DFT results

rMS-RPBEl predicts that the (001) surface of CsHg2GaTe4 in I222 (14.1 Å film) has a surface IP of 5.29 eV.
HSE06 predicts that K3Cd2Cl7 in I4/mmm (on the lattice of Rb3Cd2Cl7) has a softest optical mode frequency at q = 0 (negative if unstable) of -32.64 1/cm.